Compound; Symmetry; Functional; Remark; Result
monoclinic CsLiF₂; C2/c, #15; r²SCAN; -; net magnetic moment 0.00 μB per formula unit
monoclinic BiScSnO₅; P2₁/m, #11; r²SCAN+rVV10; -; total spin moment 0.00 μB per formula unit
tetragonal Tl₂HgSiTe₄; I4̄2m, #121; r²SCAN+rVV10; -; total magnetic moment per formula unit 0.00 μB
monoclinic InNb₃O₉; P2₁/m, #11; r²SCAN+rVV10; -; total spin moment 0.00 μB per formula unit
trigonal germanium ditelluride; P3̄m1, #164; rev-vdW-DF2; -; total spin moment 0.00 μB per formula unit
tetragonal CrPt₉Ag₂; P4/mmm, #123; PBEsol+SOC; another spin order may be lower; magnetic moment 2.61 μB/formula unit
cubic Zr₃Ni₄Sb₄; P4̄3m, #215; r²SCAN; -; magnetic moment 0.00 μB/formula unit
monoclinic Tl₃Mg₂UTe₆; C2/m, #12; r²SCAN+rVV10; -; total spin moment per formula unit 0.00 μB